- Ag2CrO2, (10-10)-oriented film, ≈10 Å thick, Ag → Cu substitution at the outermost Ag sites: PBEsol+DMFT largest lasting moment of a d shell in the paramagnet 2.881 μB, largest instantaneous moment of a d shell 3.038 μB
- Zr2VS2Se4 [P3m1]: PBEsol+DMFT largest lasting moment of a d shell in the paramagnet 1.060 μB, largest instantaneous moment of a d shell 2.013 μB, mass enhancement of the quasiparticles 1.958
- Ca3V2O7 [I4/mmm], using the Sr3V2O7 cell parameters: PBEsol+DMFT largest lasting moment of a d shell in the paramagnet 0.522 μB, largest instantaneous moment of a d shell 1.582 μB, mass enhancement of the quasiparticles 1.792
- ZrTi7Au2Ag2 [I4mm]: PBEsol+DMFT largest lasting moment of a d shell in the paramagnet 0.111 μB, largest instantaneous moment of a d shell 1.677 μB, mass enhancement of the quasiparticles 1.153
- K2AlRhSeS3 [Cm], 1 + 1 superlattice: PBEsol+DMFT largest lasting moment of a d shell in the paramagnet 0.000 μB, largest instantaneous moment of a d shell 1.143 μB
- PdNiGe [P4/nmm]: PBEsol+DMFT largest lasting moment of a d shell in the paramagnet 0.025 μB, largest instantaneous moment of a d shell 0.970 μB, mass enhancement of the quasiparticles 1.135
- CaFeC [P4/nmm]: PBEsol+DMFT largest lasting moment of a d shell in the paramagnet 0.141 μB, largest instantaneous moment of a d shell 1.688 μB, mass enhancement of the quasiparticles 1.194
- SrCuO6I [P-31c], -3% (0001) biaxial strain: PBEsol+DMFT largest lasting moment of a d shell in the paramagnet 1.534 μB, largest instantaneous moment of a d shell 1.631 μB
- CrB-type VB, ε_[100] = -0.75%, uniaxial: PBEsol+DMFT largest lasting moment of a d shell in the paramagnet 0.101 μB, largest instantaneous moment of a d shell 1.763 μB, mass enhancement of the quasiparticles 1.176
- Y3TiCo8 [R3m], under 5 GPa pressure: PBEsol+DMFT largest lasting moment of a d shell in the paramagnet 0.340 μB, largest instantaneous moment of a d shell 1.649 μB, mass enhancement of the quasiparticles 1.556
- Co3Pt6Ni2Pd [P-1]: PBEsol+DMFT largest lasting moment of a d shell in the paramagnet 1.731 μB, largest instantaneous moment of a d shell 1.938 μB
- CrCu5 [C2/m]: PBEsol+DMFT largest lasting moment of a d shell in the paramagnet 3.998 μB, largest instantaneous moment of a d shell 4.129 μB
- TiPtTe4 [P-3m1]: PBEsol+DMFT largest lasting moment of a d shell in the paramagnet 0.236 μB, largest instantaneous moment of a d shell 1.565 μB, mass enhancement of the quasiparticles 1.202
- MnAl3 [P42/mnm], +0.8% biaxial strain in the (001) plane: PBEsol+DMFT largest lasting moment of a d shell in the paramagnet 0.810 μB, largest instantaneous moment of a d shell 2.012 μB, mass enhancement of the quasiparticles 1.885
- RuGa2Al6 [P-62m]: PBEsol+DMFT largest lasting moment of a d shell in the paramagnet 0.066 μB, largest instantaneous moment of a d shell 1.371 μB, mass enhancement of the quasiparticles 1.028
- Na2NiO2 [P-3m1]: PBEsol+DMFT largest lasting moment of a d shell in the paramagnet 1.664 μB, largest instantaneous moment of a d shell 1.785 μB, mass enhancement of the quasiparticles 3.442
- MgCu2Zn3O6 [P31m]: PBEsol+DMFT largest lasting moment of a d shell in the paramagnet 0.949 μB, largest instantaneous moment of a d shell 0.978 μB
- BaV3O8 [C2/m], on the lattice of CaV3O8: PBEsol+DMFT largest lasting moment of a d shell in the paramagnet 0.901 μB, largest instantaneous moment of a d shell 1.529 μB